First-principles data

La2Hg5Sn3 (space group Cmmm), (010) surface by the study of adsorption in HSE06+D4 (starting from r2SCAN's structures) -> O* adsorption energy ΔE_ads (hybrid DFT, HSE06+D4) 0.96 eV